Calculated properties

We ran MACE-MPA-0 (machine-learned potential) on Hf2ZrNbN4 (Pmm2) and found that its unit cell volume (8 atoms) is 93.54 Å³.
When rock-salt lanthanum monosulfide is calculated with PBE, the unit cell volume (8 atoms) is 203.9 Å³.
We ran rVV10 on AlS (aluminum monosulfide) (Fmm2) and found that its unit cell volume (Z = 8) is 359.7 Å³.
When InBiS4 (P2/c) is calculated with r²SCAN, the unit cell volume is 298.0 Å³ and the number of formula units Z is 2.
We ran GFN1-xTB (tight binding) on RuNi3Si8 (Cmmm) and found that its unit cell volume (Z = 2) is 364.9 Å³.
When WMoRu5Ir (Amm2) is calculated with PBEsol, the unit cell volume is 222.1 Å³, the number of formula units Z is 2 and the volume per atom is 13.88 Å³.
We ran PBE on Rb2CdHfSe4 (P-6m2) and found that its unit cell volume is 288.0 Å³ and its number of formula units Z is 1.
We ran HSE06 on Zr2AgNi3In2 (P-4m2) and found that its unit cell volume (Z = 1) is 131.1 Å³.
We ran LDA on spinel V2AlO4 (Fd-3m) and found that its unit cell volume (Z = 8) is 520.3 Å³.
When P2O2S (I4/mmm) is calculated with MACE-MPA-0 (machine-learned potential), the unit cell volume (Z = 2) is 129.9 Å³.
When CuAlSTe (Cc) is calculated with SevenNet-l3i5 (machine-learned potential), the unit cell volume (16 atoms) is 367.5 Å³ and the volume per atom is 22.97 Å³.
We ran PBEsol on HfMoN2 (P-3m1) and found that its unit cell volume is 42.66 Å³ and its number of formula units Z is 1.
We ran r2SCAN+rVV10 on spinel ZnSc2S4 and found that its unit cell volume (56 atoms) is 1143 Å³.
We ran r²SCAN on Ni3B (trinickel boride) (Pnma) and found that its unit cell volume is 146.6 Å³, its number of formula units Z is 4 and its volume per atom is 9.161 Å³.
When skippenite (Bi2Se2Te) (R-3m) is calculated with r2SCAN+D3(BJ), the unit cell volume (hexagonal axes) is 462.5 Å³, the number of formula units Z is 3 and the volume per atom is 30.83 Å³.
We ran r²SCAN on FeNi2 (Cmcm) and found that its unit cell volume (Z = 4) is 131.8 Å³.
When LaAl4Am3O12 (C2) is calculated with r²SCAN, the unit cell volume is 426.4 Å³, the number of formula units Z is 2 and the volume per atom is 10.66 Å³.
We ran r²SCAN on half-Heusler TaPtGa and found that its unit cell volume is 217.9 Å³ and its number of atoms in the cell is 12.
When VWSi4 (C2/m) is calculated with PBE, the unit cell volume is 159.2 Å³ and the number of atoms in the cell is 12.
When La2Cu3GaSn4 (P-4m2) is calculated with r²SCAN, the unit cell volume (10 atoms) is 221.0 Å³.
When K3CdAsSe (Pmc2_1) is calculated with r²SCAN, the unit cell volume is 376.6 Å³ and the number of atoms in the cell is 12.
When ScCo4Au (F-43m) is calculated with SevenNet-0 (machine-learned potential), the unit cell volume is 324.1 Å³, the number of formula units Z is 4 and the volume per atom is 13.50 Å³.
We ran PBE on zinc-blende InSb (F-43m) and found that its unit cell volume (Z = 4) is 292.4 Å³ and its volume per atom is 36.55 Å³.
When FePt3 (I4/mmm) is calculated with LDA, the unit cell volume (Z = 2) is 111.9 Å³.